Calculations on the strontium 3d5/2 core state in Al<sub>4</sub>Sr (space group I4/mmm, No. 139) with DFT-HSE06 yield an E<sub>B</sub> referred to the Fermi level of 132.35 eV.

Calculations on the GaAs/Zn<sub>0.8125</sub>Mg<sub>0.1875</sub>S<sub>0.1875</sub>Se<sub>0.8125</sub> interface, (110) orientation, at the in-plane lattice constant of GaAs with HSE06 + spin-orbit coupling (remark: this method failed a lab check: barrier for electrons) yield a barrier height for electrons going from GaAs to Zn<sub>0.8125</sub>Mg<sub>0.1875</sub>S<sub>0.1875</sub>Se<sub>0.8125</sub> of 0.0971 eV.

Calculations on the TiIr<sub>3</sub>(111)/Pd<sub>7</sub>Se<sub>2</sub>(100) interface with r2SCAN+rVV10 yield an interface separation energy of 3.20 J/m^2, a shortest distance across the interface of 2.58 Å and a CPD of -8.32e-05 eV.

With r2SCAN shifted to the HSE06 gap, we obtain for RbIrF5 (space group C2/c) a refractive index at 589 nm nearly normal to the bc plane of 1.65, a refractive index for 589 nm light polarised parallel to the b-axis of 1.65 and a refractive index at 589 nm at 6° to the c axis of 1.70.

With r2SCAN+rVV10, we obtain for the C<sub>6</sub>H<sub>4</sub>O<sub>4</sub>N<sub>2</sub>·H<sub>2</sub>O (01-1) surface (space group P-1, No. 2) a γ<sub>surf</sub> of 0.20 J/m^2.

Calculations on ZnMgCa<sub>2</sub> (space group P4/mmm, No. 123) with DFT-r2SCAN yield an average partial charge on calcium by Bader partitioning of 1.24 e, an average partial charge on magnesium by Bader partitioning of -0.92 e and an average partial charge on zinc by Bader partitioning of -1.56 e.

Calculations on copper tungsten selenide (Cu<sub>2</sub>WSe<sub>4</sub>) (space group P-42m, No. 111) with r2SCAN + spin-orbit coupling (remark: The undoped crystal's own electrons and holes change the coefficient by 10 μV/K or more up to 10¹⁸ per cm³ at 900 K, and the second set's often at heavier doping and lower temperature too. Those values hang on the gap, and on giving electrons and holes the same relaxation time. r2SCAN usually makes a gap too narrow. HSE06 gives these bands a gap of 1.59 eV) yield a σ/τ at zero doping and T = 600 K of 0.00034 ×10¹⁸ per Ω m s and a σ/τ at zero doping and T = 900 K of 0.019 ×10¹⁸ per Ω m s.

Calculations on Zn4S3Se (space group I4/mmm) with DFT (LDA) (remark: doubtful: it includes the strain energy of another functional's geometry) yield a ΔH<sub>f</sub> of -0.54 eV atom⁻¹.